{"compound": "monoclinic BiNb₃O₉", "space_group": "P2₁/m", "system": "conduction electrons", "method": "r2SCAN+SOC", "Seebeck coefficient α for a doping density of 1e+18/cm³ at 600 K [uV/K]": -704, "Seebeck coefficient α for a doping density of 1e+19/cm³ at 600 K [uV/K]": -506, "Seebeck coefficient α for a doping density of 1e+20/cm³ at 600 K [uV/K]": -311, "Seebeck coefficient α for a doping density of 1e+21/cm³ at 600 K [uV/K]": -132}
{"compound": "tetragonal Ag₂ZnSiTe₄", "space_group": "I4̄", "system": "conduction electrons", "method": "r2SCAN+SOC", "remark": "The undoped crystal's own electrons and holes change the coefficient by 10 μV/K or more up to 10¹⁸ per cm³ at 900 K, and the second set's often at heavier doping and lower temperature too. Those values hang on the gap, and on giving electrons and holes the same relaxation time. r2SCAN usually makes a gap too narrow. HSE06 gives these bands a gap of 1.38 eV", "Seebeck coefficient α for a doping density of 1e+18/cm³ at 600 K [uV/K]": -451, "Seebeck coefficient α for a doping density of 1e+19/cm³ at 600 K [uV/K]": -276, "Seebeck coefficient α for a doping density of 1e+20/cm³ at 600 K [uV/K]": -148, "Seebeck coefficient α for a doping density of 1e+21/cm³ at 600 K [uV/K]": -66}
{"compound": "ZrAl3-type Pd₃In", "space_group": "I4/mmm", "system": "holes", "method": "r2SCAN+SOC", "remark": "The undoped crystal's own electrons and holes change the coefficient by 10 μV/K or more up to 10²¹ per cm³ at 300 K, up to 10²¹ at 600 K and up to 10²¹ at 900 K, and the second set's often at heavier doping and lower temperature too. Those values, of which some even have their sign reversed, hang on the overlap, and on giving electrons and holes the same relaxation time", "Seebeck coefficient α for a doping density of 1e+18/cm³ at 600 K [uV/K]": 0, "Seebeck coefficient α for a doping density of 1e+19/cm³ at 600 K [uV/K]": 0, "Seebeck coefficient α for a doping density of 1e+20/cm³ at 600 K [uV/K]": 0, "Seebeck coefficient α for a doping density of 1e+21/cm³ at 600 K [uV/K]": -3}
{"compound": "rhombohedral Zr₃Al₄C₆", "space_group": "R3̄m", "system": "conduction electrons", "method": "HSE06+SOC", "Seebeck coefficient α for a doping density of 1e+18/cm³ at 600 K [uV/K]": -1, "Seebeck coefficient α for a doping density of 1e+19/cm³ at 600 K [uV/K]": -1, "Seebeck coefficient α for a doping density of 1e+20/cm³ at 600 K [uV/K]": -2, "Seebeck coefficient α for a doping density of 1e+21/cm³ at 600 K [uV/K]": -3}